DFT results

Crystal  Symmetry  Theory  Remark  Total magnetic moment [μB per formula unit]
ZnWN2  P3m1  r2SCAN  -  0.00
GaNi3Te2  P63/mmc, hexagonal  r2SCAN  -  0.00
Sn2Al2O7  Fd-3m, cubic  r2SCAN  -  0.00
manganese ditelluride  Cmce, orthorhombic  LDA  another spin order may be lower  2.24
Re2Ti  I4/mmm, tetragonal  PBE  -  0.00
Y4Ge2BrCl3  Pm  HSEsol  -  0.00
Sn2PtFe9  Cmmm, orthorhombic  PBEsol  another spin order may be lower  20.98
Bi2FeCaO6  R3, rhombohedral  r2SCAN  other calculations of this phase find no net moment  2.0
CoMnYGe2  F222, orthorhombic  PBEsol  another spin order may be lower  2.28
ZrCu28La3O48  Fmm2, orthorhombic  r²SCAN+U  the magnetic order is undecided  0.99
MgMn3C  Pm-3m, cubic  LDA  -  5.12
Cu3Au-type Pt3Sc  -  RPBE  -  0.00